## SnS [P212121], (010) surface, ending in half a plane of Sn over Sn, from the bulk band edges
HSE results
surface ionisation energy: 5.24 eV
observed: SnS (Pnma): surface ionisation energy = 4.71 eV (single crystal, 300 K, XPS)